Computed values

At the r2SCAN meta-GGA level, ScRhGe in P4/nmm shows a product of resistivity and electron mean free path along the least favourable axis of 23.7 ×10⁻¹⁶ Ω m². According to r2SCAN meta-GGA, Ta2Rh3Pd3 in Pmmm has a product of resistivity and electron mean free path along the least favourable axis of 26.4 ×10⁻¹⁶ Ω m². At the r2SCAN meta-GGA level, Cr₅GaV₆ in Immm shows a product of resistivity and electron mean free path along the least favourable axis of 14.3 ×10⁻¹⁶ Ω m² and a spin polarization of the current of -30 %. At the r2SCAN meta-GGA level, Mo₅Ta₃ in Immm shows a product of resistivity and electron mean free path along the least favourable axis of 13.6 ×10⁻¹⁶ Ω m².